First-principles data

Crystal & Space group & System & Functional & Remark & Result \\
\hline
Sr$_{2}$HfSnO$_{6}$ & No. 14 & 300 K & r²SCAN & - & a-axis lattice thermal conductivity 4.5 W/m·K; lattice thermal conductivity κ$_{l}$ in the b direction 4.8 W/m·K; phonon thermal conductivity parallel to c 4.7 W/m·K \\
Hf$_{2}$Cr$_{2}$Si$_{2}$C & No. 12 & - & r²SCAN & - & hafnium 5d occupation number per atom 3.1; band center ε_5d − E$_{F}$ of occupied Hf states -3.19 eV; chromium 3d occupation number per atom 5.2; band center ε_3d − E$_{F}$ of occupied Cr states -2.49 eV; silicon 3p occupation number per atom 3.0; band center ε_3p − E$_{F}$ of occupied Si states -4.00 eV \\
ZrNb$_{2}$Se$_{4}$Te$_{2}$ & No. 156 & - & rVV10 & - & softest optical mode frequency at q = 0 (negative if unstable) 21.68 cm^-1 \\
Ba12Pd5Pt & C2/m & - & r2SCAN+rVV10 & - & elastic tensor component C$_{44}$ 3.6 GPa; elastic tensor component C$_{55}$ 3.8 GPa; elastic tensor component C$_{66}$ 10.1 GPa; elastic tensor component C$_{15}$ 2.2 GPa; elastic tensor component C$_{25}$ -2.2 GPa; elastic tensor component C$_{35}$ 0.1 GPa \\
YNi$_{4}$Ga & No. 187 & - & r²SCAN & - & real part of the dielectric constant at a wavelength of 633 nm -9.6; Im(ε) at 633 nm 20 \\
CaBi$_{2}$Se$_{4}$ & No. 166 & holes & r2SCAN + SOC & The undoped crystal's own electrons and holes change the coefficient by 10 μV/K or more up to 10¹⁸ per cm³ at 600 K and up to 10¹⁹ at 900 K, and the second set's often at heavier doping and lower temperature too. Those values, of which some even have their sign reversed, hang on the gap, and on giving electrons and holes the same relaxation time. r2SCAN usually makes a gap too narrow. HSE06 gives these bands a gap of 0.58 eV & thermopower at 900 K for a doping level of 1e+19 cm⁻³ 227 μV K⁻¹; thermopower at 900 K for a doping level of 1e+20 cm⁻³ 186 μV K⁻¹; thermopower at 900 K for a doping level of 1e+21 cm⁻³ 85 μV K⁻¹ \\
EuHfGe$_{2}$O$_{7}$ & No. 5 & - & r²SCAN & - & Eu-projected spin moment magnitude from a calculation with spin-orbit coupling 6.63 Bohr magnetons; total spin moment M$_{spin}$ with spin–orbit coupling (SOC) 6.96 μB per formula unit \\
ordered SrS$_{0.25}$Se$_{0.75}$ & No. 65 & - & GGA-PBEsol & doubtful & electron effective mass m* 0.37 mₑ \\
Ti2Ga on AlGaAs2(110) & - & - & r²SCAN & - & γ$_{int}$ 0.59 J/m² \\
Sc$_{3}$AlTe$_{6}$ & No. 36 & - & HSE & - & computed direct gap E$_{g}$^dir 1.37 eV; computed SOC-corrected band gap 1.27 eV; computed minimum direct band gap with spin-orbit coupling 1.27 eV \\
LaAsTe(100) (Pnma) covered by Ge$_{4}$As$_{2}$Te$_{7}$(0001) (R$\bar{3}$m) & - & - & r2SCAN+rVV10 & - & work of separation (WoS) 0.59 J/m²; shortest interatomic distance across the interface 3.33 Å; dipole potential step across the interface 1.51 eV \\
AlSbO$_{3}$ & No. 148 & 600 K & r2SCAN+rVV10 & - & 50% thermal conductivity accumulation frequency 52 cm^-1; 90% thermal conductivity accumulation frequency 223 cm^-1 \\
TiPdPtCu & No. 119 & - & r²SCAN & - & shear modulus of elasticity 85.9 GPa; modulus of elasticity in tension 226 GPa; Poisson's ratio ν 0.32; crystallographic density D$_{x}$ 12.1 g/cm^3; incompressibility K 206 GPa; universal elastic anisotropy (A$_{U}$) 0.81 \\
MnGeN2 & P63/mmc & - & SevenNet-l3i5 (machine-learned potential) & - & softest optical mode frequency at q = 0 (negative if unstable) -153.2 cm^-1 \\
RuSi8As8S7 & P1 & - & HSE & - & computed direct gap E$_{g}$^dir 1.61 eV \\
ordered LuAl$_{0.5}$In$_{0.5}$O$_{3}$ & No. 14 & - & MACE-MPA-0+D3(BJ) (machine-learned potential) & - & G$_{VRH}$ 84.94 GPa; polycrystalline Young's modulus (Hill) 221.2 GPa; Poisson's ratio (Hill) 0.302; polycrystalline longitudinal sound velocity 5.859 km/s; speed of sound (shear waves, polycrystal) 3.119 km/s; Debye temperature (elastic) 464.0 K \\